{"formula": "rhombohedral InAlO2", "sg": "#166", "xc": "r²SCAN + spin-orbit coupling", "remark": "The undoped crystal's own electrons and holes change the coefficient by 10 μV/K or more up to 10¹⁸ per cm³ at 300 K, up to 10¹⁹ at 600 K and up to 10¹⁹ at 900 K, and the second set's often at heavier doping and lower temperature too. Those values hang on the gap, and on giving electrons and holes the same relaxation time. r2SCAN usually makes a gap too narrow. HSE06 gives these bands a gap of 0.38 eV", "Seebeck coefficient at zero doping and T = 300 K [μV/K]": 327, "Seebeck coefficient at zero doping and T = 600 K [μV/K]": 156, "Seebeck coefficient at zero doping and T = 900 K [μV/K]": 92}
{"formula": "rhombohedral Hf3NH4", "sg": "#166", "xc": "DFT-PBEsol", "magnetization M [Bohr magnetons per atom]": 0.00}